Computed values

We ran r2SCAN on orthorhombic NiSmSi₂ (space group Cmcm) and found that its Sm 5d projected DOS at the Fermi level (states/eV per Sm atom) is 0.53, its Ni 3d projected DOS at the Fermi level (states/eV per Ni atom) is 0.37 and its Si 3p projected DOS at the Fermi level (states/eV per Si atom) is 0.21.

We ran r2SCAN on orthorhombic Ir₁₃Fe₃ (space group Amm2) and found that its bulk modulus K is 320 GPa.

When monoclinic Cu₂Pd₈Ti (space group C2/m) is calculated with r2SCAN, the electric field gradient Vzz at Ti is 0.54 ×10²¹ V/m², the EFG asymmetry (Ti) is 0.64, the modulus of the titanium nuclear quadrupole coupling e²Qq/h is 3.24 MHz, the frequency of the uppermost Ti NQR line is 0.664 MHz, the electric field gradient Vzz at Cu is 0.65 ×10²¹ V/m² and the EFG asymmetry (Cu) is 0.49.

When amorphous Si₀.₁₈Sb₀.₂₁S₀.₆₁ is calculated with r²SCAN+rVV10 (remark: a learned potential made the glass), the cv (harmonic, 100 K) is 0.253 J/g·K, the cv (harmonic, 150 K) is 0.327 J/g·K, the cv (harmonic, 200 K) is 0.376 J/g·K, the cv (harmonic, 250 K) is 0.409 J/g·K, the cv (harmonic, 300 K) is 0.431 J/g·K and the cv (harmonic, 400 K) is 0.456 J/g·K.

When Zr on the Ti site (Zr_Ti) in rhombohedral PZT 50/50 (space group R3m) is calculated with r²SCAN with HSE06 band edges, the number of unpaired electrons in the +1 charge state is 1 and the number of unpaired electrons in the 0 charge state is 0.00.

When Ca2MgBi2 (space group Cmc21) is calculated with HSE06 with spin-orbit coupling, the calculated bandgap is 0.19 eV.

When the (311) surface plane of monoclinic Rh₂NiSe₄ (space group C2/m) is calculated with r²SCAN+rVV10, the surface energy σ is 0.84 J/m².

We ran r2SCAN on tetragonal NpLaLi₂O₂Te₂ (space group P4mm) and found that its enthalpy of formation is -2.37 eV atom⁻¹.

When tetragonal Ga₅Nb₂ (space group P4/mbm) is calculated with r2SCAN (remark: metallic, and in good metals electrons carry most of the heat), the bulk-to-shear modulus ratio is 1.43, the longitudinal elastic wave velocity (vl) is 5.60 km s⁻¹, the vt is 3.37 km s⁻¹, the average speed of sound is 3.73 km s⁻¹, the θ_Debye is 431 K and the theoretical minimum κL is 1.0 W m⁻¹ K⁻¹.

When trigonal Zr₄CBi₂N (space group P-3m1) is calculated with r2SCAN, the imaginary dielectric function ε2 (interband only) at 0.5 eV is 47, the imaginary dielectric function ε2 (interband only) at 0.75 eV is 28, the imaginary dielectric function ε2 (interband only) at 1 eV is 35, the imaginary dielectric function ε2 (interband only) at 1.25 eV is 32, the imaginary dielectric function ε2 (interband only) at 1.5 eV is 23 and the imaginary dielectric function ε2 (interband only) at 2 eV is 16.

When Ce2IrGe (space group P21/m) (on the lattice of La2IrGe) is calculated with rMS-RPBEl, the density of states within about 0.2 eV of the Fermi energy is 1.991 states/eV per atom, the degree of spin polarisation around EF is 65.37 % and the largest single-site spin moment (m_max) is 0.595 μB.

When a neutral vacant Cu site (Va_Cu) in orthorhombic Zn₃Cu₉Ca₂ (space group C222) (8l site at (0.25, 0.06, 0.75), under Cu-rich conditions) is calculated with r2SCAN, the formation energy without structural relaxation is 0.68 eV and the change in net magnetic moment is 0.0 μB.

We ran HSE06 + SOC on mobile electrons in orthorhombic ZrBiAgS₄ (space group Imma) and found that its Seebeck coefficient at room temperature and a carrier concentration of 1e+18 cm⁻³ is -430 uV/K, its Seebeck coefficient at room temperature and a carrier concentration of 1e+19 cm⁻³ is -242 uV/K, its Seebeck coefficient at room temperature and a carrier concentration of 1e+20 cm⁻³ is -114 uV/K and its Seebeck coefficient at room temperature and a carrier concentration of 1e+21 cm⁻³ is -23 uV/K.

When the (110) surface of Co5Pd (space group P4/mmm) (3.6 Å film) is calculated with AM05, the calculated bandgap is 0.00 eV.

When triclinic NpCu₂NaCl₈ (space group P-1) is calculated with r²SCAN+rVV10 shifted to the HSE06 gap, the RI at 589 nm (51° from the c axis) is 1.78, the refractive index n at 24° from [100] (λ = 589 nm) is 1.80 and the principal refractive index at 589 nm (30° from b) is 1.94.

We ran r²SCAN+U on monoclinic MoGa₂ScO₆ (space group C2/c) and found that its Curie-Weiss temperature θCW is -18 K.